Calculated properties

Calculations on Li2MgHgF6 [No. 146] with PET-MAD-S 1.6 (machine-learned potential) yield a volume of the conventional unit cell (hexagonal axes, 30 atoms) of 330.9 Å³ and a volume per atom of 11.03 Å³.

Calculations on Ag4BrClI2 [No. 107] with vdW-DF-C09 yield a cell volume of 426.6 Å³ and a number of atoms in the cell of 16.

With HSE06+D3(BJ), we obtain for C4H4N6S2 [No. 15] a unit cell volume (Z = 4) of 750.3 Å³.

With PET-OMAD-S+D3(BJ) (machine-learned potential), we obtain for 2H-SnS2 [P-3m1] a cell volume of 63.00 Å³ and a number of atoms in the cell of 3.

With PBE, we obtain for KLiH2Te2 [No. 6] a volume of the conventional unit cell of 173.0 Å³ and a number of formula units Z of 1.

Calculations on WMoSi4 [No. 67] with PET-MAD-S 1.6 (machine-learned potential) yield a volume of the unit cell of 319.3 Å³ and a number of formula units Z of 4.

Calculations on copper [No. 139] with MACE-MPA-0 (machine-learned potential) yield a cell volume of 24.24 Å³ and a number of atoms in the cell of 2.

Calculations on GeS [P21/m] with rVV10 yield a unit cell volume (Z = 2) of 99.12 Å³.

With HSE06, we obtain for BiNb7Mo4O32 [No. 1] a unit cell volume of 616.4 Å³ and a number of formula units Z of 1.

Calculations on CuAu-ordered GaInP2 [No. 115] with GFN1-xTB (tight binding) yield a unit cell volume of 96.25 Å³ and a number of formula units Z of 1.

Calculations on Ag7Cu [No. 69] with WC yield a cell volume of 522.6 Å³, a number of atoms in the cell of 32 and a volume per atom of 16.33 Å³.

With r2SCAN, we obtain for K3SbBi2O9 [No. 123] a volume of the conventional unit cell of 208.3 Å³ and a number of formula units Z of 1.

With BLYP, we obtain for W2PtPd3 [No. 25] a unit-cell volume (6 atoms) of 95.68 Å³.

With PBEsol, we obtain for Ba2CaCdC4O12 [No. 6] a volume of the unit cell (20 atoms) of 259.8 Å³ and a volume per atom of 12.99 Å³.

Calculations on CV2 [Pbcn] with PET-OMAD-S (machine-learned potential) yield a unit cell volume of 127.3 Å³ and a number of atoms in the cell of 12.

With PBEsol+D3(BJ), we obtain for GaS [R-3m] a volume of the conventional unit cell (hexagonal axes) of 243.4 Å³ and a number of atoms in the cell of 12.